When the (111) surface of cubic LuRu [Pm$\bar{3}$m] is calculated with r2SCAN meta-GGA, the surface formation energy is 1.84 J m-2.
We ran r2SCAN meta-GGA on cubic perovskite RbPaO$_{3}$ and found that its calculated direct band gap with SOC is 3.09 eV.
We ran HSE06 hybrid DFT on hexagonal MgCoOS [P6$_{3}$mc] and found that its calculated smallest direct gap is 2.64 eV.
We ran mBJ on trigonal CsPbInCl$_{6}$ [P312] and found that its calculated energy gap is 4.87 eV.
When orthorhombic Tb$_{3}$WB$_{7}$ [Cmcm] is calculated with r2SCAN meta-GGA, the mean atomic volume is 12.1 Å³/atom.
When cubic Ra$_{2}$LuPoO$_{6}$ [Fm$\bar{3}$m] is calculated with r2SCAN meta-GGA, the DOS at the Fermi level is 0.28 per eV per atom.
When La3BiO6 [R-3] is calculated with r2SCAN meta-GGA, the mean atomic volume is 18.1 Å³/atom.
We ran r2SCAN+rVV10 on LiTl4Np3Te8 [R-3m] and found that its calculated energy gap is 0.00 eV.